{"formula": "MoPt2-type CrNi2", "sg": "Immm", "xc": "PET-OMat-S (machine-learned potential)", "cell volume V (Z = 2) [Å³]": 65.21}
{"formula": "MgSn5O6", "sg": "Cm, #8", "xc": "PBE+D3(BJ)", "unit cell volume (24 atoms) [Å³]": 413.9, "volume per atom [Å³]": 17.25}
{"formula": "InGaN2", "sg": "P3m1, #156", "xc": "PBEsol", "volume of the unit cell [Å³]": 53.57, "number of formula units Z": 1}
{"formula": "Sr2Sc3InO8", "sg": "Cm", "xc": "SevenNet-0 (machine-learned potential)", "unit cell volume [Å³]": 368.3, "number of formula units Z": 2}
{"formula": "FeTe2O5Br", "sg": "P2_1/c, #14", "xc": "B3LYP", "volume of the unit cell (Z = 8) [Å³]": 1326, "volume per atom [Å³]": 18.42}
{"formula": "Y6CrGe2S14", "sg": "P1, #1", "xc": "r2SCAN+rVV10", "volume of the unit cell (Z = 1) [Å³]": 478.9, "volume per atom [Å³]": 20.82}
{"formula": "CdSe (cadmium(II) selenide)", "sg": "P6_3mc, #186", "xc": "PBEsol", "volume of the unit cell [Å³]": 452.9, "number of atoms in the cell": 16}
{"formula": "NiSeS5F2", "sg": "P1, #1", "xc": "LDA", "unit cell volume (Z = 1) [Å³]": 152.2}
{"formula": "Ba3ScTe5", "sg": "P6_3/mcm, #193", "xc": "r2SCAN+rVV10", "volume of the conventional unit cell (18 atoms) [Å³]": 616.0}
{"formula": "RuAsTe", "sg": "P2_1/c, #14", "xc": "r2SCAN", "volume of the unit cell (Z = 4) [Å³]": 239.0}
{"formula": "BaSrIn2", "sg": "R3m, #160", "xc": "r2SCAN", "unit-cell volume (hexagonal axes) [Å³]": 471.6, "number of formula units Z": 3}
{"formula": "Zr2Ir3In2", "sg": "R-3m, #166", "xc": "mBEEF", "unit-cell volume (hexagonal axes, 21 atoms) [Å³]": 392.2}
{"formula": "LaRhH", "sg": "Cmcm, #63", "xc": "r2SCAN", "unit cell volume [Å³]": 199.1, "number of atoms in the cell": 12}
{"formula": "fcc lanthanum(III) hydride", "xc": "SevenNet-0 (machine-learned potential)", "unit cell volume [Å³]": 172.7, "number of atoms in the cell": 16}
{"formula": "L12 AuCu3", "sg": "Pm-3m, #221", "xc": "LDA", "volume of the unit cell [Å³]": 49.36, "number of atoms in the cell": 4}
{"formula": "Co4Ni5", "sg": "I4/mmm", "xc": "r2SCAN", "cell volume V (18 atoms) [Å³]": 190.6, "volume per atom [Å³]": 10.59}